Calculated properties

Formula	Symmetry	Case	Theory	Remark	Result	experimental value
GaMn<sub>2</sub>Nb	Fm-3m, no. 225	in the unit cell of MoMn<sub>2</sub>Ga	PBEsol+DMFT	-	Sommerfeld coefficient γ 53.44 mJ/(mol K²)	-
Rh<sub>4</sub>La<sub>2</sub>SbAs<sub>3</sub>	P-4m2, no. 115	-	r2SCAN	-	hull distance 62 meV/atom; atomisation energy per atom 5.07 eV per atom; DOS at the Fermi level 0.53 per eV per atom; band value of the electronic specific heat coefficient 12.6 mJ/(mol K²); ρ<sub>calc</sub> 8.86 g/cm3; heat of formation with spin-orbit effects included -0.987 eV per atom	-
SnMg<sub>3</sub>Se<sub>4</sub>	Cmmm, no. 65	-	r2SCAN	-	lowest optical phonon frequency at Γ (imaginary shown as negative) 65.19 cm^-1; mean linear expansion coefficient α at 300 K 19.71 ×10⁻⁶ K⁻¹; Grüneisen γ(300 K) 2.089; heat capacity C<sub>p</sub> at 300 K 198.40 J/(mol K); S_298.15 297.92 J/(mol K)	-
Al<sub>2</sub>GaAg<sub>3</sub>	Pmmn, no. 59	-	r2SCAN	-	hull distance 25 meV/atom; atomisation energy per atom 3.12 eV per atom; DOS at the Fermi level 0.25 per eV per atom; band value of the electronic specific heat coefficient 3.54 mJ/(mol K²); ρ<sub>calc</sub> 7.50 g/cm3	-
B<sub>2</sub>AsSb	P-4m2, no. 115	-	PET-OMAD-S (machine-learned potential)	-	lowest optical phonon frequency at Γ (imaginary shown as negative) 145.8 cm^-1; mean linear expansion coefficient α at 300 K 4.276 ×10⁻⁶ K⁻¹; in-plane (⊥ c) coefficient of linear thermal expansion at 300 K 5.264 ×10⁻⁶ K⁻¹; linear expansion coefficient α<sub>∥c</sub> at 300 K 2.300 ×10⁻⁶ K⁻¹; Grüneisen γ(300 K) 0.757; heat capacity C<sub>p</sub> at 300 K 73.24 J/(mol K)	-
MnCrP<sub>2</sub>	Pmn2<sub>1</sub>, no. 31	-	PBEsol+DMFT	-	Sommerfeld coefficient γ 24.148 mJ/(mol K²)	-
ZnPt<sub>2</sub>Co	Cmmm, no. 65	-	r2SCAN	-	hull distance 24 meV/atom; atomisation energy per atom 4.75 eV per atom; DOS at the Fermi level 0.42 per eV per atom; band value of the electronic specific heat coefficient 3.92 mJ/(mol K²); ρ<sub>calc</sub> 15.46 g/cm3; heat of formation with spin-orbit effects included -0.339 eV per atom	-
Mg2NiRuAs2	Ibam	-	r2SCAN	-	hull distance 65 meV/atom; atomisation energy per atom 3.81 eV per atom; DOS at the Fermi level 0.52 per eV per atom; band value of the electronic specific heat coefficient 7.38 mJ/(mol K²); ρ<sub>calc</sub> 6.11 g/cm3	-
Sn<sub>4</sub>Ir<sub>4</sub>Ca<sub>3</sub>	I-43m, no. 217	-	r2SCAN	-	hull distance 47 meV/atom; atomisation energy per atom 4.90 eV per atom; DOS at the Fermi level 0.67 per eV per atom; band value of the electronic specific heat coefficient 17.4 mJ/(mol K²); ρ<sub>calc</sub> 8.83 g/cm3; heat of formation with spin-orbit effects included -0.544 eV per atom	-
yttrium zirconate pyrochlore (Y2Zr2O7)	-	-	r²SCAN, harmonic, at constant volume	-	constant-volume heat capacity at 298 K (r2SCAN, harmonic approximation) 218 J/(mol K)	Y2Zr2O7 (Fm-3m): heat capacity = 215.03 J/(mol K) (298 K)
TaFe2Pt	I-4m2	-	PBEsol+DMFT	-	Sommerfeld coefficient γ 39.192 mJ/(mol K²)	-
Ti<sub>2</sub>CO	-	film with its surfaces parallel to the (110) planes, approximately 8 Å thick	PBEsol+DMFT	-	Sommerfeld coefficient γ 4.972 mJ/(mol K²)	-
MnWTa<sub>2</sub>	Fm-3m, no. 225	-	r2SCAN	-	hull distance 91 meV/atom; atomisation energy per atom 6.81 eV per atom; DOS at the Fermi level 0.49 per eV per atom; band value of the electronic specific heat coefficient 4.60 mJ/(mol K²); ρ<sub>calc</sub> 15.92 g/cm3; heat of formation with spin-orbit effects included -0.027 eV per atom	-
ScMg6Zn6	Immm	-	r2SCAN	-	hull distance 43 meV/atom; atomisation energy per atom 1.91 eV per atom; DOS at the Fermi level 0.26 per eV per atom; band value of the electronic specific heat coefficient 7.9 mJ/(mol K²); ρ<sub>calc</sub> 4.18 g/cm3	-
Cu<sub>4</sub>PdTa	F-43m, no. 216	-	PBEsol+DMFT	-	Sommerfeld coefficient γ 10.152 mJ/(mol K²)	-
PtCrTa<sub>6</sub>	I4/mmm, no. 139	-	r2SCAN	-	hull distance 113 meV/atom; atomisation energy per atom 7.26 eV per atom; DOS at the Fermi level 0.58 per eV per atom; band value of the electronic specific heat coefficient 10.88 mJ/(mol K²); ρ<sub>calc</sub> 16.42 g/cm3; heat of formation with spin-orbit effects included -0.154 eV per atom	-
SnPt<sub>2</sub>	I4/mmm, no. 139	-	r2SCAN	-	hull distance 58 meV/atom; atomisation energy per atom 5.28 eV per atom; DOS at the Fermi level 0.33 per eV per atom; band value of the electronic specific heat coefficient 2.37 mJ/(mol K²); ρ<sub>calc</sub> 14.61 g/cm3; heat of formation with spin-orbit effects included -0.357 eV per atom	-
La2RhB10	Pbam	-	r2SCAN	-	hull distance 0.0 meV/atom; atomisation energy per atom 6.45 eV per atom; DOS at the Fermi level 0.18 per eV per atom; band value of the electronic specific heat coefficient 5.5 mJ/(mol K²); ρ<sub>calc</sub> 5.76 g/cm3	-
Hf<sub>8</sub>C<sub>5</sub>	R-3m, no. 166	-	r2SCAN	-	hull distance 26 meV/atom; atomisation energy per atom 7.71 eV per atom; DOS at the Fermi level 0.30 per eV per atom; band value of the electronic specific heat coefficient 9.2 mJ/(mol K²); ρ<sub>calc</sub> 12.48 g/cm3; heat of formation with spin-orbit effects included -0.870 eV per atom	-
amorphous Fe<sub>62</sub>Co<sub>12</sub>B<sub>26</sub> (at.%)	-	-	r2SCAN	a learned potential made the glass	lattice vibrational entropy at 300 K 2.81 k_B per atom; zero-point energy 53.0 meV/atom	-
Cu<sub>5</sub>Rh	C2/m, no. 12	-	r2SCAN	-	hull distance 15 meV/atom; atomisation energy per atom 4.14 eV per atom; DOS at the Fermi level 0.41 per eV per atom; band value of the electronic specific heat coefficient 5.76 mJ/(mol K²); ρ<sub>calc</sub> 9.77 g/cm3	-
amorphous Ge<sub>5</sub>Sb<sub>32</sub>Se<sub>63</sub> (at.%)	-	-	r²SCAN+rVV10	a learned potential made the glass	lattice vibrational entropy at 300 K 5.30 k_B per atom; zero-point energy 22.9 meV/atom	-
HfTiN	P2/m	-	PBEsol+DMFT	-	Sommerfeld coefficient γ 5.805 mJ/(mol K²)	-
Mn3Ni9Ga3Al	Pm-3m	-	r2SCAN	-	hull distance 30 meV/atom; atomisation energy per atom 4.35 eV per atom; DOS at the Fermi level 0.63 per eV per atom; band value of the electronic specific heat coefficient 23.7 mJ/(mol K²); ρ<sub>calc</sub> 8.19 g/cm3	-